## Rb$_2$PtBrCl$_2$I (space group Amm2, no. 38)
HSE06 results
unit-cell volume (14 atoms): 522.4 Å³
volume per atom: 37.31 Å³

## Sr$_8$Mg$_2$Ag (space group C2/m, no. 12)
r2SCAN results
unit cell volume (22 atoms): 962.9 Å³

## Cs$_2$Cd$_3$Se$_4$ (space group Ibam, no. 72)
r2SCAN+rVV10 results
unit cell volume: 1149 Å³
number of formula units Z: 4

## Co7NiSi16 (space group Fm-3m)
r2SCAN results
unit cell volume: 1204 Å³
number of atoms in the cell: 96

## Li$_3$Al$_2$Nb$_3$O$_{12}$ (space group R3, no. 146)
r2SCAN results
unit-cell volume (hexagonal axes): 598.8 Å³
number of formula units Z: 3

## ZrAl$_2$B$_6$ (space group P6/mmm, no. 191)
r2SCAN results
cell volume V: 82.44 Å³
number of formula units Z: 1

## tellurium dioxide (space group C2/c, no. 15)
r2SCAN+D3(BJ) results
unit cell volume: 183.8 Å³
number of formula units Z: 4

## La$_3$Ni$_2$As$_2$N$_3$ (space group I4/mmm, no. 139)
r2SCAN results
unit cell volume (20 atoms): 330.2 Å³